Within r2SCAN+U, Ni15Ti4O24 in P-3m1 is found to have a constant-volume heat capacity at 50 K of 64 J/(mol K), a constant-volume heat capacity at 100 K of 280 J/(mol K), a constant-volume heat capacity at 200 K of 636 J/(mol K), a constant-volume heat capacity at 298 K of 817 J/(mol K), a constant-volume heat capacity at 600 K of 993 J/(mol K) and a constant-volume heat capacity at 1000 K of 1045 J/(mol K).